Computed values

r2SCAN gives ilmenite sodium metabismuthate (temperature: 600, carriers: holes, doping: 19) a p-type power factor anisotropy at 600 K (AMSET, best-axis peak over worst-axis value at the same doping) of 2.5, a peak p-type ZT at 600 K with an assumed lattice thermal conductivity of 0.07, a valence-band deformation potential of 1.6 eV, an electronic contribution to the dielectric constant as entered in AMSET of 4.0, an ε_s (AMSET input) of 9.6 and an effective POP energy of 52 meV.
MN15-L predicts that tetragonal Ta₂Se (P4/nmm) has a density of states within about 0.2 eV of the Fermi energy of 0.614 states/eV per atom.
r²SCAN+rVV10 gives CaBiSe2F (P4/nmm) (at 300 K) a median group speed of heat-carrying modes in the direction of poorest heat conduction of 1.3 km/s and a median lifetime of heat-carrying phonons along the direction of lowest thermal conductivity of 13 ps.
r2SCAN gives tetragonal Co₃Pu₄Ce (P4/mbm) a reflectance at 450 nm of 60 %, a reflectance at 550 nm of 60 %, a reflectance at 633 nm of 62 % and a reflectance at 650 nm of 62 %.
r²SCAN with spin–orbit coupling gives TiVO3 (R3c) an orbital magnetic moment of vanadium with spins along c of -0.027 μB and an orbital contribution to the V magnetic moment with spins oriented along the a axis of -0.024 μB.
r2SCAN predicts that a (001)-oriented orthorhombic AgMg₄Ca surface (Pmma) (outermost layer Ca, subsurface 2 Mg) has a change in distance of the outermost Ca atoms from the slab midplane on relaxation of -0.16 Å.
r²SCAN with HSE06 band edges predicts that Cu on As's site in KCu4AsS4 (P21) (in the growth that favours it most) has a defect formation energy at the valence band maximum (q = -2) of 3.56 eV, a defect formation energy at the valence band maximum (q = -3) of 5.84 eV and a defect formation energy at the valence band maximum (q = -4) of 7.78 eV.
r2SCAN gives cubic CuPtNiMn (F-43m) a density of states at the Fermi level with spin-orbit coupling of 0.41 per eV per atom and a cohesive energy with SOC of 4.47 eV/atom.
r2SCAN gives MoNi3Pd3 (P63/m) an absorption cross section per particle volume (C_abs/V) for a small sphere immersed in water, 400 to 700 nm of 9.4 μm²/μm³ and an absorption cross section per particle volume (C_abs/V) for a small sphere immersed in water, 700 to 1350 nm of 2.7 μm²/μm³.
r²SCAN+U gives orthorhombic V₂MgO₅ (Pmmn) a volume of 11.6 Å3/atom.
r2SCAN gives cubic FeMnSi₂ (Fm-3m) (remark: metallic, and in good metals electrons carry most of the heat) a B/G of 1.94, a longitudinal wave speed c_L of 8.12 km/s, a shear sound velocity of 4.48 km/s, a mean sound speed of 5.00 km/s, a Debye temperature of 683 K and a glass limit of κ_lat of 2.0 W m-1 K-1.
MACE-MPA-0 (machine-learned potential) predicts that orthorhombic Co₅MoNb₆ (Immm) has a volume of 15.0 Å3/atom.
r²SCAN with spin–orbit coupling predicts that orthorhombic PtCaP₂O₇ (Imma) has a valence-band spin splitting of 0.00 meV, a spin-splitting parameter α of the valence band of 0.00 eV Å, a spin-splitting energy ΔE (CB) of 0.00 meV and a k-linear conduction-band spin-splitting coefficient of 0.00 eV Å.
r²SCAN+rVV10 gives Cd2SnSiAs4 (I-42m) (at 600 K) a phonon thermal conductivity (κ_ph) of 2.5 W m-1 K-1, an isotopically pure lattice thermal conductivity of 2.5 W m-1 K-1, a lattice thermal conductivity at a grain size of 100 nm of 1.6 W m-1 K-1, a phonon thermal diffusivity of 1.6 mm²/s, a constant-volume heat capacity of 1.58 MJ/(m³ K) and a mode-heat-capacity-weighted average anharmonic linewidth as a percentage of frequency of 2.9.
r2SCAN predicts that hexagonal Ta₂TiCsS₆ (P-62m) (remark: the magnetic order is undecided) has a magnetic moment of 0.25 μ_B/atom.
r2SCAN predicts that monoclinic BiLuSrBaO₆ (Pc) has a Bi 6s orbital occupancy per atom of 1.0, a Bi 6s-band center vs. VBM (occupied states) of -8.42 eV, a Bi 6p orbital occupancy per atom of 1.1, a Bi 6p-band center vs. VBM (occupied states) of -3.82 eV, an O 2p orbital occupancy per atom of 5.1 and an O 2p-band center vs. VBM (occupied states) of -1.60 eV.
r2SCAN predicts that La2Pd2Al (P4/mbm) has a volume of 23.9 Å3/atom.
r²SCAN+rVV10 predicts that the Zr₅Te₆(10-11)/PtAs₂(100) interface has a closest atomic contact across the interface of 2.54 Å and an interfacial dipole of -1.03 eV.
r2SCAN predicts that dolomite-type MgSnB₂O₆ has a pressure derivative of the highest mode frequency of 4.8 cm-1/GPa, a Grüneisen constant of the highest-frequency vibration of 0.57, a min. Grüneisen γ (modes ≥ 50 cm-1) of -0.09 and a K of 148 GPa.
r²SCAN with HSE06 band edges gives La on Nb's site in fergusonite LaNbO4 (C2/c) (remark: further charges may be stable) a FWHM at room temperature of the luminescence from electron capture by a centre of charge -1 of 0.77 eV.
Boltzmann equation in the hybrid HSE06, with S's mass set to 79 predicts that Cd2ZnS3 (Imm2) (temperature: 300, mass of: S, mass: 79.0) has a relative coherence contribution to the lattice thermal conductivity at room temperature (BTE, HSE06, mass of one element modified) of 1.20 %, a HSE06-BTE ratio of four-phonon to total scattering for heat-conducting modes at room temperature, with the mass of one atomic species altered of 13.9 %, a phonon mean free path at 50% cumulative lattice thermal conductivity at room temperature (BTE, HSE06, one element's mass changed) of 144.6 nm, an a-axis lattice thermal conductivity at room temperature (BTE, HSE06, atomic mass of one element modified) of 8.64 W m-1 K-1, a b-axis lattice thermal conductivity κ_lat at room temperature with mass substitution on one element (HSE06, phonon BTE) of 7.90 W m-1 K-1 and a c-axis lattice thermal conductivity κ_l at room temperature from Boltzmann transport with the HSE06 hybrid functional and a modified mass for one element of 8.32 W m-1 K-1.
r2SCAN gives trigonal KP₃O₈ (P-3) a r2SCAN band gap before spin-orbit correction of 6.06 eV.
r²SCAN+rVV10 gives zinc-blende cadmium(II) telluride (F-43m) a modulus of rigidity (G) of 13.6 GPa, a modulus of elasticity in tension of 36.8 GPa, a lateral contraction ratio ν of 0.36, a density of 5.75 g/cc, a B of 42.4 GPa and an A_U of 1.0. As measured, it has a shear modulus of 14.2 GPa, a Young's modulus of 37 GPa (zincblende), a Poisson's ratio of 0.4, a density of 5.87 g/cm³ (cubic, 300 K) and a bulk modulus of 42.9 GPa.
r²SCAN+rVV10 with HSE06 band edges gives substitutional Mg on the Al site (Mg_Al) in cubic ordered AlSb₀.₇₅As₀.₂₅ (P-43m) (at the defect's most favorable μ limit) a defect formation energy at mid-gap of 0.42 eV.
r²SCAN with spin–orbit coupling predicts that Cu2GaBSe4 (I-4) has a valence-band spin-orbit splitting Δ_SO of 0.16 eV, a valence-band spin splitting of 25 meV, a spin-splitting parameter α of the valence band of 0.33 eV Å and a spin-splitting energy ΔE (CB) of 0.00 meV.
PBEsol predicts that rhombohedral Bi₂Cu₃KRb₂ (R-3m) has a polycrystalline transverse sound velocity of 1.134 km/s and a Debye temperature from elastic wave velocities of 121.3 K.
r2SCAN gives In2Ge2O7 (Fd-3m) a dominant Raman mode frequency of 303 cm^-1, an area percentage of the strongest Raman peak of 65, a Raman efficiency dS/dΩ of the most intense line of 58 ×10⁻⁹ per cm per sr, a differential Raman cross section per unit volume summed over all lines of 90 ×10⁻⁹ per cm per sr and an average electronic dielectric constant of 4.29.
r2SCAN gives orthorhombic manganese aluminum germanide (MnAlGe) (Pnma) a Mn 3d orbital occupancy per atom of 5.8, a DOS-weighted average of E − E_F over occupied Mn 3d states of -2.59 eV, an Al 3p orbital occupancy per atom of 2.2, a DOS-weighted average of E − E_F over occupied Al 3p states of -4.84 eV, a Ge 4s orbital occupancy per atom of 1.4 and a DOS-weighted average of E − E_F over occupied Ge 4s states of -8.67 eV.
r²SCAN+rVV10 predicts that trigonal Au₂ScBaSb₂ (P-3m1) has an imaginary part of the interband dielectric function at 0.5 eV of 14, an imaginary part of the interband dielectric function at 0.75 eV of 13, an imaginary part of the interband dielectric function at 1 eV of 13, an imaginary part of the interband dielectric function at 1.25 eV of 13, an imaginary part of the interband dielectric function at 1.5 eV of 23 and an imaginary part of the interband dielectric function at 2 eV of 19.
HSE06 gives tetragonal ordered Mg₀.₅Cd₀.₅Se (I-42d) a formation energy from the elements of -1.09 eV/atom.
r2SCAN predicts that Y2ScPt6Pd3 (C2/m) (-1.5% biaxial strain in the (010) plane) has a lowest q = 0 optical phonon frequency ν_opt (minus sign if imaginary) of 78.82 cm^-1.
r2SCAN gives γ''-NbNi3 (I4/mmm) (at 300 K) a cubic anharmonic force as a percentage of the harmonic force at classical thermal displacements of 14, a percent of heat-carrying phonon scattering due to four-phonon processes of 15 and a tunnelling contribution as a percentage of thermal conductivity of 1.